DFT results

* PtRhFe2 (Cmmm): r²SCAN total magnetic moment 0.00 μB/formula unit
* Tl4SrHgS4 (R-3m): r2SCAN+rVV10 total magnetic moment 0.00 μB/formula unit
* Ag42Rb5 (Cmmm): r2SCAN+rVV10 net magnetic moment 0.00 μB/formula unit
* Bi2S3 (R-3m): r2SCAN+D4 net moment per formula unit 0.00 μB
* ZnS2 (P212121): r²SCAN total magnetic moment 0.00 μB per formula unit
* Sr2OS (P4/nmm): r2SCAN+rVV10 magnetic moment per formula unit 0.00 μB
* NiMn3Lu2Ge4 (C222): PBEsol (remark: another spin order may be lower) magnetic moment per formula unit 4.98 μB
* MnCd4S5 (R3m): r²SCAN total spin moment 0.00 μB/formula unit
* BeRbCl3 (P3_1): r2SCAN+rVV10 net magnetic moment 0.00 μB/formula unit
* LiRbSe (P4/nmm): r²SCAN total magnetic moment per formula unit 0.00 μB
* CsHgS2O8 (P-3): r²SCAN total spin moment per formula unit 1.00 μB
* SnAgBa (P6_3/mmc): r2SCAN+rVV10 net magnetic moment 0.00 μB/formula unit